## monoclinic AuCsH3N [C2/c]
r2SCAN results
hull distance: 12 meV/atom
cohesion energy: 3.00 eV atom⁻¹
theoretical density: 5.33 g/cm3
ΔEf with SOC: -0.336 eV atom⁻¹

## triclinic C10H10Cl2HgN6O2 [P-1]
r2SCAN+rVV10 results
hull distance: 217 meV/atom
cohesion energy: 4.70 eV atom⁻¹
theoretical density: 2.59 g/cm3
ΔEf with SOC: -0.242 eV atom⁻¹

## monoclinic F4Hg2O2Tc [C2/m]
r2SCAN+rVV10 results
hull distance: 66 meV/atom
cohesion energy: 3.55 eV atom⁻¹
theoretical density: 7.47 g/cm3
ΔEf with SOC: -1.608 eV atom⁻¹

## orthorhombic CuF2Li3O2 [Cmmm]
r2SCAN results
hull distance: 36 meV/atom
cohesion energy: 4.20 eV atom⁻¹
theoretical density: 3.73 g/cm3

## monoclinic C14H17NO3 [Cc]
r2SCAN+rVV10 results
hull distance: 156 meV/atom
cohesion energy: 4.83 eV atom⁻¹
theoretical density: 1.33 g/cm3

## KPbRhO4 [Imma]
r2SCAN results
hull distance: 70 meV/atom
cohesion energy: 4.09 eV atom⁻¹
theoretical density: 6.52 g/cm3
ΔEf with SOC: -1.132 eV atom⁻¹

## KEuFeH6 [F-43m]
r2SCAN results
hull distance: 23 meV/atom
cohesion energy: 2.75 eV atom⁻¹
theoretical density: 4.04 g/cm3

## tetragonal Ba4Cu2O9Sm2 [P-4n2]
r2SCAN+U results
remark: 4f levels left out
hull distance: 0.0 meV/atom
theoretical density: 6.81 g/cm3
M_tot (excl. 4f): 0.00 μB per formula unit

## AgV2F11 [I4/mcm]
r2SCAN results
hull distance: 28 meV/atom
cohesion energy: 4.25 eV atom⁻¹
theoretical density: 3.54 g/cm3

## trigonal CsF6KPa [P-31c]
r2SCAN results
hull distance: 57 meV/atom
cohesion energy: 5.12 eV atom⁻¹
theoretical density: 3.82 g/cm3
ΔEf with SOC: -3.651 eV atom⁻¹

## monoclinic C3H7N11O2 [Cc]
r2SCAN+rVV10 results
hull distance: 422 meV/atom
cohesion energy: 4.23 eV atom⁻¹
theoretical density: 1.82 g/cm3

## triclinic C12H10BrNO [P-1]
r2SCAN+rVV10 results
hull distance: 287 meV/atom
cohesion energy: 5.04 eV atom⁻¹
theoretical density: 1.68 g/cm3

## monoclinic BaBr6Ge2 [C2/m]
r2SCAN+rVV10 results
hull distance: 46 meV/atom
cohesion energy: 3.32 eV atom⁻¹
theoretical density: 4.19 g/cm3

## triclinic C12H8N6O2S2 [P-1]
r2SCAN+rVV10 results
hull distance: 340 meV/atom
cohesion energy: 5.03 eV atom⁻¹
theoretical density: 1.78 g/cm3

## monoclinic CsGeRbS2Se [C2/m]
r2SCAN+rVV10 results
hull distance: 6 meV/atom
cohesion energy: 3.53 eV atom⁻¹
theoretical density: 3.63 g/cm3

## LiZrPtTl [F-43m]
r2SCAN results
hull distance: 78 meV/atom
cohesion energy: 4.41 eV atom⁻¹
theoretical density: 11.75 g/cm3
ΔEf with SOC: -0.666 eV atom⁻¹